Calculated properties

KSnF3 (R-3), (10-11) surface, 5.3 Å film by r2SCAN -> surface ionisation energy 5.39 eV
In3AlO6 (R3) by HSE12s+SOC -> effective mass of electrons 0.27 m_e
Zr3PdPt2Zn3 (P-62m) by r2SCAN -> computed VBM–CBM gap 0.00 eV
Tl2PbHfSe4 (C2/c) by r2SCAN+rVV10 -> elastic stiffness constant C44 35.0 GPa, elastic stiffness constant C55 33.3 GPa, elastic stiffness constant C66 21.4 GPa, elastic stiffness constant C15 -9.2 GPa, elastic stiffness constant C25 11.8 GPa, elastic stiffness constant C35 -7.8 GPa
Ge3Si6C (Cm) by r2SCAN -> E_form 0.20 eV per atom
Zr2Ge (I4/mmm) by r2SCAN -> unscreened Drude ħω_p 4.22 eV, lowest bare plasma energy over all polarisations 3.36 eV, position of the lowest plasmon resonance 16.96 eV, −Re(ε)/Im(ε) at a wavelength of 633 nm 0.00, solar absorptance at zero transmittance 43 %, daylight transmittance of a 10 nm film 24 %
MnFe3Si4 (R3), (2-1-13) slab by r2SCAN -> γ_surf 2.08 J/m^2
GaB2N2P (P3m1) by HSE06 -> computed VBM–CBM gap 0.00 eV
HfRh5P (P4/mmm) by r2SCAN -> reflectance at 450 nm 57 %, reflectance at 550 nm 51 %, reflectance at 633 nm 49 %, reflectance at 650 nm 50 %
TaAg3 (Fm-3m) by HSE06 -> atomic volume 17.2 A^3/atom
ZnAlAsSe (R3m) by r2SCAN -> conduction-band density-of-states effective mass 0.15 m_e, effective density of states in the conduction band at 300 K 1.4e+18 cm^-3, energy separation to the next conduction band 0.91 eV, effective mass of a hole (m*_h) 0.53 m_e, hole DOS effective mass 1.3 m_e, effective density of states in the valence band at 300 K 3.8e+19 cm^-3
AgIrF6 (I-4m2) by r2SCAN -> atomic volume 15.0 A^3/atom